First-principles data

La3Pd2Zn9 [Immm] by r2SCAN -> lanthanum 5d density of states at the Fermi energy per eV per lanthanum atom 1.10, lanthanum 4f density of states at the Fermi energy per eV per lanthanum atom 0.092, palladium 4d density of states at the Fermi energy per eV per palladium atom 0.14, zinc 3d density of states at the Fermi energy per eV per zinc atom 0.009
Sr2RuO4 [I4_1/acd] by r2SCAN -> strontium 4d density of states at the Fermi energy per eV per strontium atom 0.028, ruthenium 4d density of states at the Fermi energy per eV per ruthenium atom 0.99, oxygen 2p density of states at the Fermi energy per eV per oxygen atom 0.10
YRu2 [Fd-3m] by r2SCAN -> yttrium 4d density of states at the Fermi energy per eV per yttrium atom 0.23, ruthenium 4d density of states at the Fermi energy per eV per ruthenium atom 1.11
MgRuIn [Cmcm] by r2SCAN -> ruthenium 4d density of states at the Fermi energy per eV per ruthenium atom 0.87, indium 5s density of states at the Fermi energy per eV per indium atom 0.054, indium 5p density of states at the Fermi energy per eV per indium atom 0.24
AgCuSe3 [C2/c] by r2SCAN -> silver 4d density of states at the Fermi energy per eV per silver atom 0.14, copper 3d density of states at the Fermi energy per eV per copper atom 0.30, selenium 4p density of states at the Fermi energy per eV per selenium atom 0.46
Ca3Cu8Zn [R3m] by r2SCAN -> calcium 3d density of states at the Fermi energy per eV per calcium atom 0.55, copper 3d density of states at the Fermi energy per eV per copper atom 0.11, zinc 3d density of states at the Fermi energy per eV per zinc atom 0.004
LaRuAl4Si2 [P4/mmm] by r2SCAN -> lanthanum 5d density of states at the Fermi energy per eV per lanthanum atom 0.32, lanthanum 4f density of states at the Fermi energy per eV per lanthanum atom 0.18, ruthenium 4d density of states at the Fermi energy per eV per ruthenium atom 0.39, aluminum 3p density of states at the Fermi energy per eV per aluminum atom 0.28, silicon 3p density of states at the Fermi energy per eV per silicon atom 0.18
Ba2AlIr3O12 [R-3m] by r2SCAN -> barium 5d density of states at the Fermi energy per eV per barium atom 0.031, aluminum 3p density of states at the Fermi energy per eV per aluminum atom 0.003, iridium 5d density of states at the Fermi energy per eV per iridium atom 0.31, oxygen 2p density of states at the Fermi energy per eV per oxygen atom 0.074